Calculated properties

AlAuV6 (space group Pm-3, no. 200) / r2SCAN meta-GGA / abs(CQ) for Al: 1.20 MHz / maximum aluminum nuclear quadrupole resonance (NQR) frequency: 0.360 MHz
AlF9Sc2 (space group P-3m1, no. 164) / r2SCAN meta-GGA / abs(CQ) for Al: 0.432 MHz / maximum aluminum nuclear quadrupole resonance (NQR) frequency: 0.130 MHz
AgCsK2S2 (space group Pnnm, no. 58) / r2SCAN+rVV10 / abs(CQ) for K: 1.51 MHz / maximum potassium nuclear quadrupole resonance (NQR) frequency: 0.784 MHz / electric field gradient Vzz at Ag: -24.9 ×10²¹ V/m² / ηQ(Ag): 0.00 / electric field gradient Vzz at S: 7.47 ×10²¹ V/m² / ηQ(S): 0.06
CsLiSO3·2H2O (space group Cm, no. 8) / r2SCAN meta-GGA / abs(CQ) for Li: 0.062 MHz / maximum lithium nuclear quadrupole resonance (NQR) frequency: 0.031 MHz / electric field gradient Vzz at S: -19.9 ×10²¹ V/m² / ηQ(S): 0.02 / abs(CQ) for S: 33.5 MHz / maximum sulfur nuclear quadrupole resonance (NQR) frequency: 16.7 MHz
Li2Cu2HfTe4 (space group C2/m) / r2SCAN+rVV10 / abs(CQ) for Cu: 3.94 MHz / maximum copper nuclear quadrupole resonance (NQR) frequency: 2.23 MHz / electric field gradient Vzz at Hf: -8.68 ×10²¹ V/m² / ηQ(Hf): 0.12 / abs(CQ) for Hf: 707 MHz / maximum hafnium nuclear quadrupole resonance (NQR) frequency: 151 MHz
KMnCl3 (space group Pnma) / r2SCAN+U / abs(CQ) for Mn: 21.0 MHz / maximum manganese nuclear quadrupole resonance (NQR) frequency: 5.75 MHz
ordered CuGeAs1.5P0.5 (space group C2, no. 5) / r2SCAN meta-GGA / abs(CQ) for Ge: 5.00 MHz / maximum germanium nuclear quadrupole resonance (NQR) frequency: 0.816 MHz / electric field gradient Vzz at P: -6.10 ×10²¹ V/m² / ηQ(P): 0.91
Br2HNp (space group P6_3/mmc, no. 194) / r2SCAN+rVV10 / abs(CQ) for Br: 28.9 MHz / maximum bromine nuclear quadrupole resonance (NQR) frequency: 14.5 MHz
Cs3Ca2MgCl9 (space group P-3m1) / r2SCAN+rVV10 / abs(CQ) for Mg: 0.188 MHz / maximum magnesium nuclear quadrupole resonance (NQR) frequency: 0.056 MHz
As4Ca3P2Sr3 (space group P-62m, no. 189) / r2SCAN+rVV10 / abs(CQ) for Ca: 1.14 MHz / maximum calcium nuclear quadrupole resonance (NQR) frequency: 0.245 MHz / electric field gradient Vzz at As: 30.4 ×10²¹ V/m² / ηQ(As): 0.00 / abs(CQ) for As: 229 MHz / maximum arsenic nuclear quadrupole resonance (NQR) frequency: 114 MHz
Ge4Rh5Sr2 (space group Fmmm, no. 69) / r2SCAN meta-GGA / abs(CQ) for Ge: 49.4 MHz / maximum germanium nuclear quadrupole resonance (NQR) frequency: 7.87 MHz
As3Ca2Ni7Zn (space group I-4m2, no. 119) / r2SCAN meta-GGA / abs(CQ) for Zn: 2.26 MHz / maximum zinc nuclear quadrupole resonance (NQR) frequency: 0.679 MHz